Calculated properties

V<sub>2</sub>PdC in R-3m, rhombohedral was studied in DFT (r2SCAN), where its wavelength (dip in reflectance) equals 500 nm and its reflectance (dip in reflectance) equals 48 %.